orthorhombic CaIr2Zn5 (space group Immm) / r2SCAN / average QTAIM atomic volume of Ca: 14.6 Å3 / average QTAIM atomic volume of Ir: 25.3 Å3 / average QTAIM atomic volume of Zn: 15.7 Å3
alpha-trizinc diphosphate / r2SCAN / percent expansion of the a axis for 1% volume expansion: 0.17 / per cent change in b-axis length for a unit-cell volume change of 1 per cent: -0.08 / percent c-axis strain at 1% volumetric strain: 0.84
orthorhombic La2Ni8Sb (space group Amm2) / r2SCAN / net spin moment: 0.00 μB/atom
TiAs2O7 (space group C2/c), electrons / HSE06+SOC / peak relaxation-time-normalized power factor at 300 K: 11 ×10¹⁰ W/(m K² s) / peak relaxation-time-normalized power factor at 600 K: 21 ×10¹⁰ W/(m K² s) / peak relaxation-time-normalized power factor at 900 K: 24 ×10¹⁰ W/(m K² s)
tetragonal Mn2AlZn (space group P4/mmm) / HSE06 (remark: doubtful; without LO-TO splitting) / top zone-centre optical mode: 290 cm-1
monoclinic Sr2Cu(BO3)2 (space group P21/c) / r2SCAN / C46: 3.6 GPa
rhombohedral Ni4Al3Si (space group R3) / r2SCAN / principal EFG component V_zz at the Al site: -1.74 ×10²¹ V/m² / asymmetry parameter of the electric field gradient at Al: 0.26 / modulus of the aluminum nuclear quadrupole coupling e²Qq/h: 6.16 MHz / highest nuclear quadrupole resonance frequency of aluminum: 1.82 MHz / principal EFG component V_zz at the Si site: -3.18 ×10²¹ V/m² / asymmetry parameter of the electric field gradient at Si: 0.00
triclinic KTcCl5 (space group P-1) / r2SCAN+rVV10 / formation enthalpy: -1.42 eV/atom